Calculated properties

Crystal & Space group & Case & Theory & Lattice contribution to the thermal conductivity along a within one grain of size 100 nm [W m⁻¹ K⁻¹] & b-axis lattice thermal conductivity of a single 100 nm grain [W m⁻¹ K⁻¹] & c-axis κ$_{ph}$ within one 100 nm crystallite [W m⁻¹ K⁻¹] \\
\hline
rubidium neodymium copper sulfide (RbNd$_{2}$CuS$_{4}$) & No. 63 & calculated at 300 K & r²SCAN & 2.4 & 1.1 & 1.3 \\
KSbS$_{2}$ & No. 15 & calculated at 300 K & r²SCAN+rVV10 & 1.6 & 1.0 & 1.8 \\
Ac$_{4}$O$_{2}$S$_{3}$F$_{2}$ & No. 164 & calculated at 300 K & r²SCAN & 3.7 & 3.7 & 1.4 \\
nickel iron tantalum oxide (Ni$_{2}$FeTaO$_{6}$) & No. 146 & calculated at 300 K & r²SCAN+U & 4.7 & 4.7 & 4.6 \\
thallium yttrium selenide (TlYSe$_{2}$) & No. 166 & calculated at 300 K & r²SCAN+rVV10 & 1.5 & 1.5 & 0.73 \\
2H-AgFeO2 & P63/mmc & at 300 K & r²SCAN+U & 12 & 12 & 14 \\
HgCd4S5 & R3m & at 300 K & r²SCAN+rVV10 & 2.0 & 2.0 & 0.64 \\
Cs$_{2}$AlP$_{3}$O$_{10}$ & No. 14 & calculated at 600 K & r²SCAN & 0.52 & 0.62 & 0.78 \\
CrPSeS$_{3}$ & No. 12 & calculated at 300 K & r²SCAN+rVV10 & 7.0 & 5.5 & 0.82 \\
betaII-lithium manganese orthosilicate & - & calculated at 600 K & r²SCAN+U & 4.8 & 2.5 & 3.5 \\
iron gallium selenide (FeGa$_{2}$Se$_{4}$) & No. 111 & calculated at 600 K & r²SCAN & 3.6 & 3.6 & 2.5 \\
strontianite (strontium carbonate) & No. 62 & calculated at 300 K & r²SCAN & 2.7 & 3.0 & 2.8 \\
Nd3MnAlS7 & P63 & at 300 K & r²SCAN & 1.1 & 1.1 & 1.7 \\
bismuth scandium oxide (BiScO$_{4}$) & No. 13 & calculated at 600 K & r²SCAN & 3.8 & 3.4 & 4.2 \\
bismuth ruthenium telluride (BiRuTe) & No. 14 & calculated at 300 K & r²SCAN & 4.9 & 5.3 & 5.1 \\
BiGa$_{3}$(BO$_{3}$)$_{4}$ & No. 155 & calculated at 300 K & r²SCAN & 4.4 & 4.4 & 4.6 \\